Computed values

Crystal  Space group  Functional  Mean interband ε2 from 800 to 2500 nm
rhombohedral SrCa2Pd3Pt6  R-3m, rhombohedral  DFT (r2SCAN)  42